At the r2SCAN+rVV10 level, Th₅SiSb₃ in Cm shows a crystallographic density D_x of 8.76 g/cm³, an energy relative to competing phases of 247 meV atom⁻¹, a cohesive energy of the solid of 5.71 eV atom⁻¹ and a Fermi-level density of states of 0.80 per eV per atom. At the r2SCAN+U+rVV10 level, LiTiCl₃ in Fddd shows a crystallographic density D_x of 2.59 g/cm³ and an energy relative to competing phases of 18 meV atom⁻¹.